First-principles data

Crystal	Symmetry	Functional	Result
BaCaMnO4	I4mm, no. 107	DFT (PBEsol)	conventional cell volume 180.3 Å³; number of formula units Z 2; volume per atom 12.88 Å³
BaCa2O3	C2/m, no. 12	DFT (r2SCAN)	conventional cell volume (Z = 24) 2303 Å³
Ba3MgO4	Pmmm, no. 47	mBEEF	conventional cell volume (Z = 1) 148.8 Å³
AgSn2Bi3	Cc, no. 9	hybrid DFT (HSE06)	conventional cell volume (Z = 4) 895.0 Å³
AsTe2	C2/m	vdW-DF	conventional cell volume (24 atoms) 898.8 Å³
CuCrTiO4	P31m, no. 157	r2SCAN+U	conventional cell volume 672.8 Å³; number of formula units Z 9
Ba2SrAu3O6	C2/m, no. 12	DFT (PBEsol)	conventional cell volume 515.3 Å³; number of formula units Z 2
Nb3Ti4Mo	P4/mmm	PET-OMat-S (machine-learned potential)	conventional cell volume 137.2 Å³; number of atoms in the cell 8
AgAl3As2Se2	P-4m2, no. 115	DFT (r2SCAN)	conventional cell volume 189.9 Å³; number of formula units Z 1; volume per atom 23.74 Å³
NiTi2Te4	C2/m	r2SCAN+rVV10	conventional cell volume 319.1 Å³; number of formula units Z 2; volume per atom 22.79 Å³
Ga2AlPAs2	P3m1, no. 156	DFT (r2SCAN)	conventional cell volume (6 atoms) 131.8 Å³
B2 RuNb	Pm-3m, no. 221	DFT (PBE)	conventional cell volume (2 atoms) 31.99 Å³
AlSeI	C2/m, no. 12	DFT-LDA	conventional cell volume (12 atoms) 363.2 Å³; volume per atom 30.27 Å³
KTlAu2I4	I222, no. 23	DFT (r2SCAN)	conventional cell volume 631.2 Å³; number of atoms in the cell 16
Mg2AgAlTe4	I-42m, no. 121	vdW-DF-cx	conventional cell volume 515.3 Å³; number of formula units Z 2
Na3GaCr3O8	R-3m, no. 166	r2SCAN+U	conventional cell volume (hexagonal axes) 482.9 Å³; number of formula units Z 3
SiO2	Fd-3m	optB88-vdW	conventional cell volume (24 atoms) 412.4 Å³; volume per atom 17.18 Å³
ordered Sn0.5Ge0.125Si0.375	R3m, no. 160	SevenNet-l3i5 (machine-learned potential)	conventional cell volume (hexagonal axes) 668.9 Å³; number of atoms in the cell 24; volume per atom 27.87 Å³
YZr2Ge4	Immm, no. 71	hybrid DFT (HSE06)	conventional cell volume 281.2 Å³; number of atoms in the cell 14; volume per atom 20.08 Å³
Hf3Ge2	P4/mbm, no. 127	PET-OMAD-S (machine-learned potential)	conventional cell volume 183.7 Å³; number of formula units Z 2; volume per atom 18.37 Å³
hcp vanadium	P63/mmc, no. 194	DFT (PBE)	conventional cell volume (2 atoms) 27.82 Å³; volume per atom 13.91 Å³
KSmB12	Fm-3m	DFT (PBEsol)	conventional cell volume (Z = 4) 569.0 Å³; volume per atom 10.16 Å³
Ba4Lu2O4(O2)3	C2/m	DFT (r2SCAN)	conventional cell volume (Z = 2) 514.6 Å³; volume per atom 16.08 Å³
SrH2SeS	P3m1	r2SCAN+D4	conventional cell volume (Z = 1) 116.1 Å³; volume per atom 23.23 Å³
AgAlGeO4	I-4	MACE-MPA-0 (machine-learned potential)	conventional cell volume 210.9 Å³; number of atoms in the cell 14
Y3NTe3	P21/c, no. 14	r2SCAN+rVV10	conventional cell volume (Z = 4) 786.5 Å³; volume per atom 28.09 Å³
AlB2-type HfB2	P6/mmm	DFT (PBEsol)	conventional cell volume 29.20 Å³; number of formula units Z 1
Cu2(CO3)Br2	C2, no. 5	r2SCAN+rVV10	conventional cell volume 248.8 Å³; number of formula units Z 2
β-silicon nitride	-	PET-OMat-S (machine-learned potential)	conventional cell volume 148.6 Å³; number of atoms in the cell 14
Co6InAs4	P-6m2, no. 187	DFT (r2SCAN)	conventional cell volume 145.2 Å³; number of atoms in the cell 11
rock-salt thorium mononitride	Fm-3m, no. 225	rVV10	conventional cell volume (Z = 4) 142.0 Å³; volume per atom 17.74 Å³
Ta5Rh2	I4/mmm	DFT (PBEsol)	conventional cell volume (14 atoms) 232.1 Å³; volume per atom 16.58 Å³